First-principles data

r²SCAN gives Th2Co15Cu2 in R-3m, no. 166 a mean atomic volume of 13 Å^3/atom.
SevenNet-l3i5+D3(BJ) (machine-learned potential) predicts that a sheet of SnO2 in P-3m1 (1 layer) has a cleavage energy Ecl of 0.3 J/m².
PBE gives B2 MgAg in Pm-3m (+1.6% biaxial strain in the (110) plane) (remark: doubtful) a ΔE vs. the undeformed cell of 3.588 meV/atom.
r²SCAN gives silver selenide in Cmcm, no. 63 (spin-paired calculation) a ρ of 7.12 g/cc and a crystal binding energy relative to isolated atoms of 2.87 eV/atom. Experimentally, Ag2Se (P212121) has a density of 8 g/cm³ and a cohesive energy of 2.91 eV per atom (heats of formation).
r²SCAN gives Mn7Rh2 in C2/m, no. 12 a ρ of 7.68 g/cc, a crystal binding energy relative to isolated atoms of 3.99 eV/atom and an electronic density of states at the Fermi level N(EF) of 0.437 per eV per atom.
PBEsol gives rock-salt sodium bromide in Fm-3m, no. 225 (ε_[001] = +1%, uniaxial) a lowest zone-center optical phonon frequency (negative if imaginary) of 126.3 cm-1.
HSE06@PBE predicts that ordered Sr0.5Ca0.5S in P4/mmm, no. 123 has a calculated energy band gap of 3.5 eV.
PBEsol predicts that LiNaO in P4/nmm (-2.4% biaxial strain in the (001) plane) has a static k value of 9.